With r²SCAN+U, we obtain for tetragonal Sr2AlWO6 (I4/mmm, no. 139) an elastic constant (C11) of 327 GPa, an elastic constant (C12) of 113 GPa, an elastic constant (C13) of 117 GPa, an elastic constant (C33) of 341 GPa, an elastic constant (C44) of 77.3 GPa and an elastic constant (C66) of 91.9 GPa.
With r²SCAN+rVV10, we obtain for the PbSe(110)/InAs(110) interface a work of separation of 0.916 J/m², a shortest distance across of 2.71 Å and an interface dipole of -0.330 eV.
Calculations on tetragonal CsIn2ClBr2 (I4/mmm, no. 139) with HSE06 yield a lowest optical phonon at the zone centre (negative if imaginary) of -35.61 cm⁻¹.
With HSE06 with spin–orbit coupling, we obtain for hole carriers in monoclinic Ag2Al2Se3S (C2, no. 5) a Seebeck coefficient at 300 K (doping 1e+18 per cm³) of 583 μV/K, a Seebeck coefficient at 300 K (doping 1e+19 per cm³) of 389 μV/K, a Seebeck coefficient at 300 K (doping 1e+20 per cm³) of 226 μV/K and a Seebeck coefficient at 300 K (doping 1e+21 per cm³) of 110 μV/K.
With r2SCAN, we obtain for tetragonal Ti5CrGa2 (P-4m2, no. 115) a largest spin moment within a sphere of 2.71 μB.
With r2SCAN, we obtain for cubic LiMn2Ga (F-43m, no. 216) a magnetic moment of 0.05 μB per atom.
With AM05, we obtain for rhombohedral CdLuAsS (R3m, no. 160) a formation energy of -0.73 eV per atom.
Calculations on cubic MnRhCuSn (F-43m, no. 216) with r²SCAN with spin–orbit coupling yield an orbital moments (spins along a, Mn) of 0.012 μB and an orbital moments (spins along a, Cu) of 0.002 μB.